Simulation summary

At the PBEsol+DMFT level, Nb3TiSSe7 (space group Pm) shows an electronic heat capacity coefficient of 34.99 mJ/(mol K²).

At the r2SCAN+U level, Ca3Mn(SO4)2(OH)6·3H2O (space group P63/mmc) shows a Cv (T = 50 K) of 74 J/(mol K), a Cv (T = 100 K) of 200 J/(mol K), a Cv (T = 200 K) of 378 J/(mol K), a Cv (T = 298 K) of 490 J/(mol K), a Cv (T = 600 K) of 658 J/(mol K) and a Cv (T = 1000 K) of 738 J/(mol K).

At the DFT (r2SCAN) level, Ag2Sr3 (space group P4/mbm) shows a ΔE_hull of 9 meV per atom, an energy of cohesion of 2.45 eV per atom, a Fermi-level density of states of 0.78 per eV per atom, a bare electronic specific heat coefficient γ of 9.20 mJ/(mol K²) and a theoretical density of 4.58 g/cc.

According to DFT (r2SCAN), ZnNi2La3 (space group P21/c) has a ΔE_hull of 24 meV per atom, an energy of cohesion of 4.03 eV per atom, a Fermi-level density of states of 0.74 per eV per atom, a bare electronic specific heat coefficient γ of 10.50 mJ/(mol K²) and a theoretical density of 7.20 g/cc.